Simulation summary

compound	symmetry	functional	conventional cell volume (8 atoms) [Å³]	volume per atom [Å³]
tin carbide (SnC)	P4₂/mnm	GAM	138.6	17.33